[r2SCAN + SOC] tetragonal Rb2TeBr6 [I4/m], electrons: Seebeck coefficient at 600 K (doping 1e+18 per cm³) = -623 μV/K, Seebeck coefficient at 600 K (doping 1e+19 per cm³) = -426 μV/K, Seebeck coefficient at 600 K (doping 1e+20 per cm³) = -233 μV/K, Seebeck coefficient at 600 K (doping 1e+21 per cm³) = -72 μV/K